r2SCAN with HSE06 band edges gives a missing Bi atom (v_Bi) in Bi2 O6 Te1 (space group Cmce, no. 64) (Δμ from equilibrium with the host's decomposition products) (remark: further charges may be stable; By its imaginary polar vibration the perfect crystal would distort at 0 K, and these numbers are for the undistorted form) a defect formation energy at the valence band maximum (q = +2) of 1.95 eV, a defect formation energy at the valence band maximum (q = +1) of 2.92 eV, a defect formation energy at the valence band maximum (q = 0) of 4.65 eV, a defect formation energy at the valence band maximum (q = -1) of 6.05 eV and a defect formation energy at the valence band maximum (q = -3) of 7.87 eV. DFT (LDA) predicts that GaAsO3 (space group R3m) has a volume of 12 Å³/atom. DFT-r2SCAN gives the Al1 B6 Bi1 O18 Sr6(3-2-12) surface (space group R-3, no. 148) (outermost layer a half layer of O, subsurface O, a half layer of O and O) a shift of the outer O atoms toward the vacuum, relative to the slab midplane of -0.52 Å. DFT-r2SCAN predicts that O13 V6 (space group Fmmm, no. 69) (remark: the magnetic order is undecided) has a max. atomic moment of 0.77 μ_B, a μ0M of 0.00 T, a magnitude of the spin polarization at the Fermi level of 0.00 % and an energy of the lowest non-ferromagnetic order relative to the ferromagnetic state of -1 meV per magnetic atom.